{"compound": "Y5Ru4Si14", "space_group": "P2_1/c", "method": "r2SCAN meta-GGA", "E above hull [meV per atom]": 0.0, "cohesive energy of the solid [eV atom⁻¹]": 5.55, "DOS(EF) [per eV per atom]": 0.33, "unrenormalised electronic heat capacity coefficient [mJ/(mol K²)]": 17.9, "density ρ [g/cm^3]": 5.14}
{"compound": "AlSiP3", "space_group": "Pnma", "method": "r2SCAN meta-GGA", "Cv (T = 50 K) [J/(mol K)]": 10.5, "Cv (T = 100 K) [J/(mol K)]": 40.5, "Cv (T = 200 K) [J/(mol K)]": 83.5, "Cv (T = 298 K) [J/(mol K)]": 102.5, "Cv (T = 600 K) [J/(mol K)]": 118.5, "Cv (T = 1000 K) [J/(mol K)]": 122.5}